Computed values

1. MgZnSn2As4 [I-4], Mg on Zn's site, in the growth that favours it most: r²SCAN+rVV10 with HSE06 band edges E_f(q = 0, EF = E_VBM) -0.05 eV
2. RbGdP4O12 [P21/c]: r²SCAN elastic constant C46 -16.1 GPa
3. KTe2F9 [P-1], (-111) surface: r²SCAN+rVV10 surface energy σ 0.3 J/m^2
4. Ba2Cu2SbAs [P-6m2]: r²SCAN+rVV10 5p orbital population per Sb atom (occupied states) 4.7, barycentre of the filled part of the Sb 5p band referenced to the Fermi energy -2.60 eV, 4s orbital population per As atom (occupied states) 1.8, barycentre of the filled part of the As 4s band referenced to the Fermi energy -10.81 eV, 4p orbital population per As atom (occupied states) 4.7, barycentre of the filled part of the As 4p band referenced to the Fermi energy -2.82 eV